First-principles data

As2Se2S (space group C2/m, No. 12), antisite S on the As sublattice, site 4i at 0.11 0 0.42, in the growth that favours it most
functional: r2SCAN+rVV10 with HSE06 band edges
remark: further charges may be stable
defect formation energy of the +1 charge state for EF at the valence band edge: 0.72 eV
defect formation energy of the 0 charge state for EF at the valence band edge: 1.04 eV
defect formation energy of the -1 charge state for EF at the valence band edge: 1.17 eV
defect formation energy of the -2 charge state for EF at the valence band edge: 2.19 eV
defect formation energy of the -3 charge state for EF at the valence band edge: 2.62 eV

CsGaHP3O10 (space group Pca2_1, No. 29)
functional: r²SCAN
electron DOS mass mde: 0.51 m0
effective density of states for electrons at room temperature: 9.2e+18 per cm³
E_CB2 − E_CB1: 0.44 eV
hole effective mass mh*: 27 m0
m*_DOS,h: 14 m0
effective DOS Nv (T = 300 K): 1.3e+21 per cm³

YOs2Al2B (space group P4/mmm, No. 123)
functional: RPA@r2SCAN
remark: doubtful: it includes the strain energy of another functional's geometry
enthalpy of formation: -0.5 eV per atom

Cd3SeTe2 (space group P6_3mc, No. 186), Sb-for-Te substitution (site 2 of 2), 1 in 12
functional: r²SCAN
remark: doubtful: the moment doesn't fit the electron count, so bands are partly filled on this k-mesh
calculated maximum bandgap in the neighbourhood of the Fermi energy: 0.415 eV
calculated occupied-unoccupied gap: 0.000 eV

rhombohedral Bi, -0.75% uniaxial strain along [11-20]
functional: HSE
calculated band gap: 0.0 eV
observed: unstrained Bi (R-3m): smallest direct gap = 0.01 eV (0 K, L-point gap of a semimetal, indirect band overlap)

Rb3WCl7 (space group P4/mbm, No. 127)
functional: r2SCAN+U+rVV10
hull distance: 45 meV per atom
density: 3.49 g/cm3

Tl3Zn2NiF9 (space group P-3m1, No. 164)
functional: r2SCAN+U
Weiss temperature θW: -9.6 K

AgAlP2S6 (space group C2), at 300 K
functional: r2SCAN+rVV10
phonon frequency below which 50% of the heat is carried: 39 cm-1
phonon frequency below which 90% of the heat is carried: 150 cm-1

Na6H5F (space group C2/m, No. 12)
functional: r²SCAN
mean atomic volume: 13 A^3/atom

BiGaO3 (space group R3c)
functional: r²SCAN
enthalpy of formation: -1.6 eV per atom

Zn2WO4 (space group C2/c, No. 15)
functional: r²SCAN
harmonic mean of the directional hole effective masses: 0.502 m0

CuIn3P2Te2 (space group P-4m2, No. 115), p-type conduction
functional: r2SCAN with spin–orbit coupling
remark: The undoped crystal's own electrons and holes change the coefficient by 10 μV/K or more up to 10¹⁹ per cm³ at 600 K and up to 10¹⁹ at 900 K, and the second set's often at heavier doping and lower temperature too. Those values, of which some even have their sign reversed, hang on the gap, and on giving electrons and holes the same relaxation time. r2SCAN usually makes a gap too narrow. HSE06 gives these bands a gap of 0.66 eV
absolute Seebeck coefficient S(T = 300 K) at doping level N = 1e+18 cm⁻³: 366 μV K⁻¹
absolute Seebeck coefficient S(T = 300 K) at doping level N = 1e+19 cm⁻³: 208 μV K⁻¹
absolute Seebeck coefficient S(T = 300 K) at doping level N = 1e+20 cm⁻³: 118 μV K⁻¹
absolute Seebeck coefficient S(T = 300 K) at doping level N = 1e+21 cm⁻³: 51 μV K⁻¹